DFT results

* trigonal Zn₂PbSrO₂S₂ (space group #156): rev-vdW-DF2 unit-cell volume 159.0 Å³, number of atoms in the cell 8, volume per atom 19.88 Å³
* monoclinic In₂GaSb₃ (indium gallium antimonide) (space group #9): PET-OMat-S+D3(BJ) (machine-learned potential) cell volume V 788.4 Å³, number of formula units Z 4, volume per atom 32.85 Å³